{"formula": "PbSrRaF6", "sg": "Imm2", "xc": "DFT-HSE06", "cell volume (18 atoms) [Å³]": 333.4}
{"formula": "V2CuNaO6", "sg": "R3", "xc": "DFT-r2SCAN", "unit cell volume (hexagonal axes) [Å³]": 312.6, "number of atoms in the cell": 30}
{"formula": "Rh3Ni3Ta2", "sg": "Pmmm", "xc": "DFT-r2SCAN", "conventional cell volume [Å³]": 106.2, "number of formula units Z": 1}
{"formula": "BiScSr2O6", "sg": "Fm-3m", "xc": "DFT (LDA)", "unit cell volume (40 atoms) [Å³]": 539.7}
{"formula": "InAlGa2TeSe3", "sg": "Cm", "xc": "HSE06+D3(BJ)", "volume of the conventional unit cell [Å³]": 418.7, "number of formula units Z": 2}
{"formula": "CrTi4N5", "sg": "I4/mmm", "xc": "MACE-MPA-0 (machine-learned potential)", "remark": "not the ground state", "cell volume (Z = 2) [Å³]": 187.7}
{"formula": "CdKAs", "sg": "P63/mmc", "xc": "r2SCAN+rVV10", "volume of the conventional unit cell [Å³]": 173.7, "number of atoms in the cell": 6}
{"formula": "YHf3Pd12", "sg": "P4/mmm", "xc": "DFT-r2SCAN", "unit cell volume (16 atoms) [Å³]": 257.4, "volume per atom [Å³]": 16.09}
{"formula": "silver metaniobate (AgNbO3)", "sg": "R-3", "xc": "r2SCAN+U", "cell volume (hexagonal axes) [Å³]": 405.0, "number of formula units Z": 6}
{"formula": "NbIr2Al5", "sg": "I4/mmm", "xc": "DFT-PBEsol", "unit cell volume [Å³]": 236.9, "number of atoms in the cell": 16, "volume per atom [Å³]": 14.80}
{"formula": "Sb2O3", "sg": "Pnma", "xc": "DFT-r2SCAN", "volume of the conventional unit cell [Å³]": 369.2, "number of formula units Z": 4}
{"formula": "Rb2Li2GeO4", "sg": "C2/m", "xc": "DFT-r2SCAN", "unit cell volume [Å³]": 223.0, "number of formula units Z": 2}
{"formula": "tricesium bismuthide (Cs3Bi)", "sg": "Fm-3m", "xc": "DFT-r2SCAN", "volume of the unit cell (16 atoms) [Å³]": 821.9, "volume per atom [Å³]": 51.37}
{"formula": "SnPbBa2O6", "sg": "P4/mmm", "xc": "DFT-PBE", "unit cell volume (Z = 1) [Å³]": 156.2}
{"formula": "SnHgTlKTe4", "sg": "I222", "xc": "DFT-HSE06", "volume of the conventional unit cell (Z = 2) [Å³]": 551.2}
{"formula": "CuBaCsF6", "sg": "C2/m", "xc": "DFT-r2SCAN", "volume of the unit cell (Z = 4) [Å³]": 677.2}